DFT results

Q: What does PET-OMAD-S (machine-learned potential) give for ScGaN2 in P-3m1?
A: The cell volume is 123.4 Å³, the number of formula units Z is 3 and the volume per atom is 10.29 Å³.

Task: estimate the rVV10 result for Zn6Te5S in Cm, #8.
Answer: volume of the conventional unit cell (Z = 2) 665.3 Å³

Task: estimate the GGA-PBE result for Hf2TiNbN4 in P2/m, #10.
Answer: unit-cell volume 88.11 Å³, number of formula units Z 1 and volume per atom 11.01 Å³

Task: estimate the r2SCAN+rVV10 result for BaC2 in C2/c, #15.
Answer: unit-cell volume (12 atoms) 275.3 Å³

Q: What does vdW-DF-C09 give for WV2ReS8 in P-6m2 (remark: doubtful)?
A: The unit-cell volume is 200.4 Å³ and the number of formula units Z is 1.

Q: What does r²SCAN give for Sr3Y2Si3O12 in Ia-3d, #230?
A: The volume of the conventional unit cell is 2122 Å³, the number of atoms in the cell is 160 and the volume per atom is 13.26 Å³.

Task: estimate the PET-OMat-S (machine-learned potential) result for Pd3Si4 in C2/m, #12.
Answer: cell volume 223.2 Å³, number of formula units Z 2 and volume per atom 15.94 Å³

Task: estimate the vdW-DF-cx result for AuAg9InBi in Pm.
Answer: cell volume (12 atoms) 221.5 Å³ and volume per atom 18.46 Å³

Q: What does r²SCAN give for CoFeBi2O8 in Cmmm, #65?
A: The unit cell volume (24 atoms) is 279.5 Å³.

Task: estimate the MACE-MPA-0 (machine-learned potential) result for MgZrIrCo in P-43m, #215.
Answer: volume of the conventional unit cell (16 atoms) 259.3 Å³

Task: estimate the GGA-PBEsol result for rhombohedral Sb in R-3m.
Answer: unit cell volume (hexagonal axes) 178.8 Å³ and number of atoms in the cell 6

Task: estimate the PET-OMat-S (machine-learned potential) result for CrCo5Ga4 in P4/mmm.
Answer: volume of the unit cell (10 atoms) 119.2 Å³